[HSE06+D3(BJ)] NbMo2Se4Te2 (P-6m2): magnetization M = 0.11 μ_B/atom
[DFT-PBEsol] TaNiCo (P63/mmc), lattice fixed to that of TaIrCo: magnetization M = 0.00 μ_B/atom
[r2SCAN+U] Y5V2O12 (P-1): magnetization M = 0.00 μ_B/atom
[rVV10] Ni3Ag (Pm-3m), lattice fixed to that of Ni3In: magnetization M = 0.39 μ_B/atom
[r2SCAN+U] Rb2Pu3TiO12 (R-3): magnetization M = 0.33 μ_B/atom
[r2SCAN+rVV10] Fe4VSe5 (C2/m): magnetization M = 0.00 μ_B/atom
[hybrid DFT (HSE06)] Cu4NiSi2S7 (C2), under 6 GPa pressure: magnetization M = 0.14 μ_B/atom
[hybrid DFT (HSE06)] Fe3As2O8 (P-1), +2% equibiaxial strain in (001), other strain components zero: magnetization M = 0.92 μ_B/atom